{"compound": "SrHgS₂", "space_group": "C2/m, No. 12", "method": "HSE06", "magnetization M [μ_B/atom]": 0.00}